Calculated properties

| crystal | space group | system | theory | remark | result |
|---|---|---|---|---|---|
| ScMg2Rh | Cmcm | - | r2SCAN | - | ρλ product along the least favorable axis 16.7 ×10⁻¹⁶ Ω m² |
| La3SbO3 | C2/m | - | HSE06 | - | calculated VBM–CBM gap 1.3 eV |
| C12H15ClN2O2S | P-1 | - | r2SCAN+rVV10 | - | calculated dE_g^dir/d ln V 0.01 eV; B 13.5 GPa |
| TlHF2 | R-3m | +0.5% uniaxial strain parallel to [0001] | HSE06+BSE | - | binding energy E_bind of the lowest momentum-direct exciton 1.036 eV; lowest bright exciton energy 4.508 eV; refractive index at λ = 589 nm from the Bethe–Salpeter equation 1.817 |
| La4Pt2Au3 | P-3m1 | - | r2SCAN | - | free-carrier plasma energy without interband screening 3.56 eV; smallest principal Drude plasma energy ħω_p 2.72 eV; lowest plasmon energy 11.44 eV; −ε1/ε2 at 633 nm 0.45; solar absorptance at zero transmittance 40 %; visible light transmittance of a 10 nm film 37 % |
| PbTa in contact with a-SiO2 | - | - | r2SCAN with HSE06 band edges | a learned potential made the glass; doubtful | hole injection barrier 5.141 eV |
| BaGa4 | I4/mmm | - | r2SCAN | - | F_vib(50 K) 22 meV atom⁻¹; F_vib(100 K) 16 meV atom⁻¹; F_vib(200 K) -9 meV atom⁻¹; F_vib(298 K) -45 meV atom⁻¹; F_vib(600 K) -201 meV atom⁻¹; F_vib(1000 K) -468 meV atom⁻¹ |
| SrRh2(SeO3)4 | P2/m | electron transport | r2SCAN + SOC | - | 300 K Seebeck coefficient when doped to 1e+18 carriers per cubic centimeter -691 uV/K; 300 K Seebeck coefficient when doped to 1e+19 carriers per cubic centimeter -493 uV/K; 300 K Seebeck coefficient when doped to 1e+20 carriers per cubic centimeter -300 uV/K; 300 K Seebeck coefficient when doped to 1e+21 carriers per cubic centimeter -125 uV/K |
| Cs2CdBr2Cl2 | I4/mmm | - | r2SCAN+rVV10 | - | F_vib(50 K) 16 meV atom⁻¹; F_vib(100 K) 7 meV atom⁻¹; F_vib(200 K) -26 meV atom⁻¹; F_vib(298 K) -70 meV atom⁻¹; F_vib(600 K) -251 meV atom⁻¹; F_vib(1000 K) -551 meV atom⁻¹ |
| C14H11N3S2 | P-1 | - | r2SCAN+rVV10 | - | bulk modulus divided by modulus of rigidity 2.34; longitudinal sound velocity 3.87 km s⁻¹; sound velocity vT (shear mode) 2.02 km s⁻¹; average sound velocity 2.26 km s⁻¹; TD 312 K; minimal lattice thermal conductivity (k_min) 0.95 W/(m K) |
| Sc5PdGe4 | P4/mmm | - | HSE06 | - | cell volume per atom 19 Å³/atom |
| Cs2PaOI5 | I4mm | - | r2SCAN+rVV10 | - | dNN(Pa–O) 1.82 Å; dNN(Pa–I) 2.99 Å; dNN(Cs–I) 4.06 Å |
| ScCu2Zn10 | Fmmm | - | r2SCAN | - | color coordinate L* 80; color coordinate a* 3; CIE b* -1; C* 3 |
| CuFeCr4S8 | F-43m | (311) surface, ending in S (out of 3 S) over Cr, 3 S, S and Cu | r2SCAN | - | vacuum work function 5.6 eV |
| Sr6TiO8 | Fm-3m | Ba substituting for Sr, 1 in 12 | SG4 | - | substitution energy 0.6 eV |
| SrCa2InN | P4/mmm | - | r2SCAN+rVV10 | - | color coordinate L* 59; color coordinate a* 1; CIE b* 2; C* 2 |
| SrLaRh2N2 | P-4m2 | neutral V(Sr) center, 24-atom host supercell, chemical potentials taken from the elemental phases | r2SCAN | doubtful | defect formation energy 4.1 eV |
| Ni2GaS3 | Cc | neutral Ga(Ni) center (site 2 of 2), 36-atom host supercell, chemical potentials taken from the elemental phases | MACE-MPA-0 (machine-learned potential) | - | defect formation energy -0.5 eV |
| La2PtCu3As4 | P-4m2 | - | r2SCAN | - | cell volume per atom 19 Å³/atom |
| PdPt4Ag4 | I4/mmm | - | PBEsol | - | K0 195 GPa |
| La2Cu2Ga | Immm | - | r2SCAN | metallic, and in good metals electrons carry most of the heat | electronic contribution to the thermal conductivity (WF law, PBEsol, 300 K) 6.4 W/(m K); bulk modulus divided by modulus of rigidity 3.42; longitudinal sound velocity 3.52 km s⁻¹; sound velocity vT (shear mode) 1.62 km s⁻¹; average sound velocity 1.82 km s⁻¹; TD 194 K; minimal lattice thermal conductivity (k_min) 0.48 W/(m K) |
| Ba2TiNbO6 | Fm-3m | - | r2SCAN+U | - | net magnetization 0.1 Bohr magnetons per atom |
| Y2Si3 | Imm2 | - | r2SCAN | - | mean Bader charge on yttrium atoms 1.62 e; mean Bader charge on silicon atoms -1.08 e |
| IOF3 | P212121 | - | r2SCAN+rVV10 | - | electron effective mass along c 0.73 m0; effective electron mass in the b direction 1.3 m0; electron effective mass along a 1.4 m0 |